Computed values

- Li2Al2VO5 (P-1): r²SCAN net magnetic moment 0.00 μB per formula unit
- CeCd(PO4)2 (I-4m2): r2SCAN+rVV10 net moment 0.00 μB per formula unit
- cubic VNi intermetallic (Pm-3m): r²SCAN (remark: another spin order may be lower) net magnetic moment per formula unit 2.45 μB
- cubic PmPd$_{2}$In intermetallic (Fm-3m): r²SCAN (remark: 4f moments left out) total spin moment per formula unit 0.00 μB
- CsAl2OF5 (I-4m2): HSE06 net magnetic moment per formula unit 0.00 μB
- InV3O8 (P21/m): r²SCAN magnetic moment 0.00 μB/formula unit
- hexagonal VGe$_{2}$ (vanadium digermanide) (P6$_{2}$22): r²SCAN total magnetic moment 0.41 μB per formula unit
- cubic LiNi$_{3}$O$_{4}$ (lithium nickel oxide) (Pm-3m): r2SCAN+U (remark: the magnetic order is undecided) magnetic moment 1.7 μB per formula unit
- orthorhombic FeCoB (iron cobalt boride) (Ima2): TM magnetic moment 3.26 μB/formula unit
- stannite CuZn$_{2}$InSe$_{4}$: HSE06+D3 total spin moment 0.00 μB per formula unit
- orthorhombic GeSe$_{2}$ (germanium diselenide) (Ibam): HSE06+D3 net magnetic moment 0.00 μB per formula unit
- orthorhombic Ta$_{6}$NbAl intermetallic (Pmn2$_{1}$): r²SCAN magnetic moment 0.00 μB/formula unit